DFT results

Cu1 O2 Pd1 [Pmmm] / r2SCAN / cell volume (4 atoms): 46.68 Å³
Ge1 O4 Si1 [P2_1] / PBE / cell volume: 193.8 Å³ / number of formula units Z: 2 / volume per atom: 16.15 Å³
Al1 Nb1 [I4_1/amd] / LDA / cell volume: 129.0 Å³ / number of atoms in the cell: 8 / volume per atom: 16.12 Å³
KBiHf2O6 [Pmm2] / BLYP / cell volume (10 atoms): 148.5 Å³ / volume per atom: 14.85 Å³